Calculated properties

We ran r²SCAN+rVV10 on non-crystalline (Nb2O5)0.562(GeO2)0.219(ZrO2)0.219 (remark: a learned potential made the glass; this method failed its lab check; its conductivities tend to be low) and found that its Allen-Feldman thermal conductivity at 600 K is 0.894 W/mK. When amorphous Al56Nb44 oxide is calculated with r²SCAN+rVV10 (remark: a learned potential made the glass; this method failed its lab check; its conductivities tend to be low), the Allen-Feldman thermal conductivity at 600 K is 1.19 W/mK. We ran r²SCAN+rVV10 on non-crystalline (HfO2)0.824(Al2O3)0.176 (remark: a learned potential made the glass; this method failed its lab check; its conductivities tend to be low) and found that its Allen-Feldman thermal conductivity at 100 K is 0.390 W/mK, its Allen-Feldman thermal conductivity at 150 K is 0.555 W/mK, its Allen-Feldman thermal conductivity at 200 K is 0.686 W/mK, its Allen-Feldman thermal conductivity at 250 K is 0.785 W/mK, its Allen-Feldman thermal conductivity at 400 K is 0.949 W/mK and its Allen-Feldman thermal conductivity at 500 K is 1.00 W/mK. We ran r²SCAN+rVV10 on non-crystalline (La2O3)0.29(TeO2)0.71 (remark: a learned potential made the glass; this method failed its lab check; its conductivities tend to be low) and found that its Allen-Feldman thermal conductivity at 600 K is 0.554 W/mK. We ran r²SCAN+rVV10 on amorphous Sn78Si22 oxide (remark: a learned potential made the glass; this method failed its lab check; its conductivities tend to be low) and found that its Allen-Feldman thermal conductivity at 600 K is 0.769 W/mK. When amorphous Hf40La36Zr24 oxynitride with 25% N is calculated with r²SCAN+rVV10 (remark: a learned potential made the glass; this method failed its lab check; its conductivities tend to be low), the Allen-Feldman thermal conductivity at 100 K is 0.399 W/mK, the Allen-Feldman thermal conductivity at 150 K is 0.533 W/mK, the Allen-Feldman thermal conductivity at 200 K is 0.630 W/mK, the Allen-Feldman thermal conductivity at 250 K is 0.698 W/mK, the Allen-Feldman thermal conductivity at 400 K is 0.802 W/mK and the Allen-Feldman thermal conductivity at 500 K is 0.833 W/mK.